## actinium iron neptunium oxide Ac2FeNpO8 (P-1)
r2SCAN+U shifted to the HSE06 gap results
refractive index in the long-wavelength limit: 2.21
ε∞: 4.88
real part of the complex refractive index at 589 nm: 2.35
optical birefringence (λ → ∞): 0.251
double refraction for 589 nm light: 0.271
absorption threshold for vertical transitions at α = 1 μm⁻¹: 2.32 eV

## NaPbYF6 (P42nm)
r2SCAN shifted to the HSE06 gap + spin-orbit coupling results
refractive index in the long-wavelength limit: 1.54
ε∞: 2.38
real part of the complex refractive index at 589 nm: 1.56
optical birefringence (λ → ∞): 0.033
double refraction for 589 nm light: 0.034
Abbe value: 43

## Na3BP2O8 (C2/c)
r2SCAN shifted to the HSE06 gap results
refractive index in the long-wavelength limit: 1.53
ε∞: 2.33
real part of the complex refractive index at 589 nm: 1.54
optical birefringence (λ → ∞): 0.015
double refraction for 589 nm light: 0.015
Abbe value: 86

## CaTi3O7 (Pnma)
r2SCAN shifted to the HSE06 gap results
refractive index in the long-wavelength limit: 1.94
ε∞: 3.76
real part of the complex refractive index at 589 nm: 1.98
optical birefringence (λ → ∞): 0.203
double refraction for 589 nm light: 0.212
Abbe value: 35

## Ba8P5H (I-4)
r2SCAN+rVV10 shifted to the HSE06 gap results
refractive index in the long-wavelength limit: 2.79
ε∞: 7.79
real part of the complex refractive index at 589 nm: 3.71
optical birefringence (λ → ∞): 0.120
double refraction for 589 nm light: 0.441
absorption threshold for vertical transitions at α = 1 μm⁻¹: 1.95 eV

## CaMn2(P2O7)2 (P1)
r2SCAN+U shifted to the HSE06 gap results
refractive index in the long-wavelength limit: 1.75
ε∞: 3.05
real part of the complex refractive index at 589 nm: 1.81
optical birefringence (λ → ∞): 0.229
double refraction for 589 nm light: 0.309
Abbe value: 13

## Li5FeF8 (Cmmm)
r2SCAN+U shifted to the HSE06 gap results
refractive index in the long-wavelength limit: 1.44
ε∞: 2.06
real part of the complex refractive index at 589 nm: 1.45
optical birefringence (λ → ∞): 0.023
double refraction for 589 nm light: 0.024
Abbe value: 61

## lanthanum cobalt chloride La4CoCl5 (C2/m)
r2SCAN+rVV10 shifted to the HSE06 gap results
refractive index in the long-wavelength limit: 3.07
ε∞: 9.40
real part of the complex refractive index at 589 nm: 2.72
optical birefringence (λ → ∞): 0.500
double refraction for 589 nm light: 0.503
absorption threshold for vertical transitions at α = 1 μm⁻¹: 0.91 eV

## Rb3As2Cl9 (P-3m1)
r2SCAN+rVV10 shifted to the HSE06 gap results
refractive index in the long-wavelength limit: 2.04
ε∞: 4.17
real part of the complex refractive index at 589 nm: 2.17
optical birefringence (λ → ∞): 0.006
double refraction for 589 nm light: 0.008
Abbe value: 9.6

## Cs2KFeOF5 (I4mm)
r2SCAN+U shifted to the HSE06 gap results
refractive index in the long-wavelength limit: 1.61
ε∞: 2.60
real part of the complex refractive index at 589 nm: 1.64
optical birefringence (λ → ∞): 0.174
double refraction for 589 nm light: 0.200
Abbe value: 33

## Rb3K3MnBr8 (R-3m)
r2SCAN+U+rVV10 shifted to the HSE06 gap results
refractive index in the long-wavelength limit: 1.62
ε∞: 2.62
real part of the complex refractive index at 589 nm: 1.64
optical birefringence (λ → ∞): 0.004
double refraction for 589 nm light: 0.004
Abbe value: 36

## cobalt manganese oxide CoMn3O8 (P6_3mc)
r2SCAN+U shifted to the HSE06 gap results
refractive index in the long-wavelength limit: 2.70
ε∞: 7.28
real part of the complex refractive index at 589 nm: 2.99
optical birefringence (λ → ∞): 0.041
double refraction for 589 nm light: 0.024
absorption threshold for vertical transitions at α = 1 μm⁻¹: 2.39 eV